Simulation summary

crystal; symmetry; theory; result
NiV2O6; P-1; PBE+U; "unit-cell volume 308.9 Å³; number of formula units Z 3"
CdAu2Sc; Fm-3m, No. 225; PBEsol; "unit-cell volume 293.6 Å³; number of atoms in the cell 16"